Calculated properties

Task: estimate the PET-OMat-S (machine-learned potential) result for BaAg2ZnSn [Imm2].
Answer: lowest Γ-point phonon frequency excluding acoustic modes (imaginary reported as negative) 53.20 1/cm

In the lab, WOCl2 (monoclinic) shows a density of 5.92 g/cm³.
Task: estimate the HSE06+D3 result for WOCl2 [C2/m].
Answer: mass density 6.11 g/cm3

Task: estimate the r2SCAN meta-GGA result for Zn3Si7P6 [I-43m].
Answer: heat of formation -0.29 eV per atom

Q: What does r2SCAN+rVV10 give for Ca5GeBi2 [Pnma, #62]?
A: The Bi quadrupolar coupling magnitude is 113 MHz and the Bi NQR frequency ν_NQR (highest line) is 17.9 MHz.

In the lab, LiInTe2 (I-42d) shows a band gap of 1.5 eV (tetragonal, direct).
Task: estimate the HSE06 hybrid DFT result for chalcopyrite LiInTe2.
Answer: calculated band gap Eg 2.32 eV

Q: What does r2SCAN+SOC give for p-type transport in Mg6PdO8 [Fm-3m, #225] (remark: The holes are so heavy that they may hop rather than move in bands, which the calculation assumes)?
A: The peak thermoelectric power factor per relaxation time at 300 K is 6.6 ×10¹⁰ W/(m K² s), the peak thermoelectric power factor per relaxation time at 600 K is 8.1 ×10¹⁰ W/(m K² s) and the peak thermoelectric power factor per relaxation time at 900 K is 11 ×10¹⁰ W/(m K² s).

Q: What does r2SCAN meta-GGA give for BaPt4Ga2 [P42/mnm]?
A: The average Bader charge of Ba is 1.25 e, the average Bader charge of Pt is -0.62 e and the average Bader charge of Ga is 0.62 e.

Q: What does r2SCAN+U shifted to the HSE06 gap give for CsNiP3O9 [R3, #146]?
A: The direct optical absorption onset E_onset at 1 μm⁻¹ is 6.24 eV, the calculated offset of the absorption onset above the band gap is 0.01 eV, the direct optical absorption onset E_onset at 10 μm⁻¹ is 7.33 eV, the α_direct at λ = 589 nm is 0.00 per μm and the ideal solar cell efficiency for a 0.5 μm thick absorber with direct absorption only is 0.0 %.

Task: estimate the r2SCAN meta-GGA result for the (0001) surface plane of ilmenite MgSnO3.
Answer: VBM depth below vacuum 6.21 eV

Q: What does r2SCAN meta-GGA give for Na2GaF5 [Cmcm, #63]?
A: The average Bader charge of Na is 0.91 e, the average Bader charge of Ga is 2.20 e and the average Bader charge of F is -0.80 e.

Q: What does rVV10 give for NbMn2Te6 [C2/m, #12] ((010)-plane biaxial strain: -0.8%)?
A: The D(E) averaged from about 0.2 eV below to about 0.2 eV above EF is 0.460 states/eV per atom, the electron spin polarization in an energy window around EF is -37.12 %, the highest spin moment of any atom is 2.536 Bohr magnetons, the strain energy Es is 0.703 meV atom⁻¹ and the average in-plane stress (σxx + σyy)/2 (tensile > 0) is -0.579 GPa.

Task: estimate the r2SCAN+rVV10 result for BeBrF [P21/c, #14].
Answer: heat of formation -2.32 eV per atom

Q: What does r2SCAN meta-GGA give for HfTiMoCo [F-43m, #216]?
A: The net magnetization is 0.00 μB per atom.

Q: What does r2SCAN meta-GGA give for Ir2HfSi [Cmcm, #63]?
A: The DOS at EF with SOC is 0.61 per eV per atom and the cohesive energy including spin-orbit coupling is 6.85 eV per atom.

Task: estimate the r2SCAN+U result for BaNi3V2O8(OH)2 [R-3m, #166].
Answer: Ba 5p electron count per atom (filled states) 5.9, occupied Ba 5p band center relative to the valence band maximum -11.46 eV, Ni 3d electron count per atom (filled states) 8.2, occupied Ni 3d band center relative to the valence band maximum -2.69 eV, V 3d electron count per atom (filled states) 2.9 and occupied V 3d band center relative to the valence band maximum -3.88 eV

Q: What does r2SCAN+rVV10 give for KLiS [P4/nmm, #129]?
A: The calculated band gap Eg is 3.65 eV.

Q: What does r2SCAN meta-GGA give for amorphous SiYAlON (32.9 at.% Si, 4.8 at.% Y, 2.4 at.% Al, 26.3 at.% O and 33.5 at.% N) (remark: a learned potential made the glass)?
A: The low-frequency dielectric constant is 9.115.

Q: What does r2SCAN+U give for Ba3MnTi2O9 [P63mc]?
A: The energy above the convex hull is 2 meV atom⁻¹ and the mass density is 5.99 g/cm3.

Task: estimate the r2SCAN+rVV10 result for Rb2ThCl8 [C2/m, #12].
Answer: hole effective mass along [010] 3.2 m0, mh* (6° from a*) 3.3 m0 and hole eff. mass (6° from c) 9.5 m0

Q: What does r2SCAN+U give for Na2CoPd2O6 [C2/m, #12]?
A: The electron effective mass mn* (density of states) is 3.1 m0, the Nc at 300 K is 1.4e+20 cm⁻³, the ΔE to next CB (same spin) is 0.10 eV, the valence-band hole effective mass is 13 m0, the density of states effective mass of holes is 14 m0 and the effective valence band density of states (300 K) is 1.3e+21 cm⁻³.

Task: estimate the r2SCAN+rVV10 result for C10H15CaNO9P2 [P-1, #2].
Answer: conduction-band effective mass at 4° to the b direction 2.1 m0 and electron effective mass at 8° from the normal to the bc plane 15 m0

Task: estimate the r2SCAN+U result for CoFeO3 [Pnma, #62].
Answer: heat of formation -1.36 eV per atom

Task: estimate the r2SCAN meta-GGA result for La2MgS3 [P-3m1, #164].
Answer: mean Bader atomic volume of lanthanum 22.4 Å3, mean Bader atomic volume of magnesium 6.1 Å3 and mean Bader atomic volume of sulfur 29.1 Å3

Task: estimate the r2SCAN meta-GGA result for a self-trapped electron polaron in CuAuIn2S4 [Fmm2, #42] (remark: no self-trapped carrier was found).
Answer: self-trapping energy EST 0.00 eV

Task: estimate the r2SCAN with HSE06 band edges result for the K_{Ba} defect in double perovskite Ba2CaTeO6 (at the chemical potential limit most favorable to the defect) (remark: further charges may be stable).
Answer: E_form at the VBM (q = +1) 1.50 eV, E_form at the VBM (q = 0) 0.96 eV and E_form at the VBM (q = -1) 1.78 eV

Task: estimate the r2SCAN+rVV10 result for BaSrMgSbP [Cmc21, #36] (300 K).
Answer: v_median of heat carriers along the axis of largest κ 1.7 km s⁻¹ and median τ of heat-carrying phonons along the κ_max direction 13 ps

Task: estimate the DFT (PBEsol) result for MgGeN2 [R3m, #160] (remark: doubtful: the gap is so narrow that the bands may be inverted).
Answer: electron effective mass m* 0.10 m0

Task: estimate the r2SCAN meta-GGA result for LiSrAlF6 (LiSAF).
Answer: average Bader charge of Li 0.92 e, average Bader charge of Sr 1.76 e, average Bader charge of Al 2.64 e and average Bader charge of F -0.89 e

Q: What does r2SCAN meta-GGA give for Sc2WRh9 [P4/mmm, #123]?
A: The main component Vzz of the EFG tensor at Sc is 0.46 ×10²¹ V/m², the ηQ(Sc) is 0.00, the Sc quadrupolar coupling magnitude is 2.46 MHz, the Sc NQR frequency ν_NQR (highest line) is 0.527 MHz, the main component Vzz of the EFG tensor at W is -2.71 ×10²¹ V/m² and the ηQ(W) is 0.00.

Task: estimate the r2SCAN meta-GGA result for the (10-16) surface plane of AlRhO3 [P63/mmc, #194].
Answer: γ_surf 2.42 J/m2

Task: estimate the r2SCAN meta-GGA result for amorphous S-Se-Ge-Te (27 at.% Se, 13 at.% Ge and 11 at.% Te, balance S) (remark: a learned potential made the glass).
Answer: low-frequency dielectric constant 8.508

Task: estimate the DFT (PBEsol) result for Hf3Zr2Ti2N7 [C2/m, #12].
Answer: bulk elastic modulus 276 GPa